Computed values

compound  symmetry  case  functional  remark  result
ordered LaI₁.₅Cl₁.₅  P6̄  -  r2SCAN+rVV10  -  electron effective mass for density of states calculations 3.3 m_0; CB effective density of states at room temperature 1.5e+20 cm^-3; CB1–CB2 separation 0.10 eV; hole effective mass 2.1 m_0; valence-band density-of-states effective mass 2.9 m_0; effective density of states at the valence band edge at room temperature 1.3e+20 cm^-3
CuGeSiP₃  Cm  -  DFT (r2SCAN)  -  1D u_rms(Cu) at 0 K 0.045 Å; 1D u_rms(Ge) at 0 K 0.040 Å; 1D u_rms(Si) at 0 K 0.048 Å; 1D u_rms(P) at 0 K 0.047 Å
LaAsSe  Pnma  -  r2SCAN+rVV10  -  L* 66; a* 1; b* (CIELAB color) -5; metric chroma C*ab 5
SrCaTiGeO₆  R3  -  DFT (r2SCAN)  -  mass per unit volume 5.14 g/cm^3; ΔE vs. competing phases 33 meV per atom; atomization energy per atom 5.91 eV per atom
(0 1 0) Ti₃TaO₈ surface  P2  terminated by 2 O over Ti, from the bulk band edges  DFT (r2SCAN)  -  surface ionisation energy 4.23 eV
Ba₂GaGeTe₅  Cmc2₁  -  r2SCAN+rVV10  -  formation enthalpy -1.03 eV per atom
Ti₄SnS₁₀  C2/m  (001) plane strained biaxially by +3.6%  HSE06+D3  -  calculated energy band gap 0.98 eV
Tl₂InVCl₆  P1̄  -  r2SCAN+U+rVV10  -  magnetization M 0.00 μ_B/atom
BiCuO2  P21/m  at 300 K  r2SCAN+rVV10  -  a-axis phonon thermal conductivity κph 5.9 W/(m·K); lattice thermal conductivity along the b axis 6.8 W/(m·K); LTC along the c-axis 4.1 W/(m·K)
SrLaZn₁₀  Pmmm  -  DFT (r2SCAN)  -  Zn–Zn nearest-neighbor distance 2.61 Å; closest Sr–Zn contact distance 3.12 Å; closest La–Zn contact distance 3.16 Å
ScTiGe₄  Amm2  -  DFT (r2SCAN)  -  elastic constant C44 71.9 GPa; elastic constant C55 81.3 GPa; elastic constant C66 95.7 GPa
Al₃Ru₂  P3̄m1  -  PET-OMat-S (machine-learned potential)  without LO-TO splitting  maximum zone-center phonon frequency (no LO-TO splitting) 358 1/cm
La₃Bi₆SbAs₂  C2/m  (010) plane strained biaxially by -1%  hybrid DFT (HSE06)  -  mean atomic volume 28.4 Å³ per atom
Sb2OSe2  C2/m  -  hybrid DFT (HSE06)  -  calculated min. direct gap 1.53 eV; calculated band gap with SOC 1.36 eV; calculated direct band gap with SOC 1.46 eV
MgB2Se4  I4/m  -  SevenNet-l3i5 (machine-learned potential)  without LO-TO splitting  maximum zone-center phonon frequency (no LO-TO splitting) 621 1/cm
(1 1 2) ScNiGa₅ surface  P4/mmm  without spin polarization  DFT (r2SCAN)  -  E_surf 0.96 J/m2